Simulation summary

Ba2La8Al2As2O3 [I4/mmm] by r²SCAN+rVV10 -> volume of the conventional unit cell (Z = 2) 911.2 Å³
K3BAs2 [C2/c] by rev-vdW-DF2 -> volume of the conventional unit cell (Z = 4) 732.0 Å³
pyrite-type OsSe2 by OFR2 -> volume of the conventional unit cell (Z = 4) 211.0 Å³
CoZn [Pm-3m] by r2SCAN -> volume of the conventional unit cell 24.40 Å³, number of formula units Z 1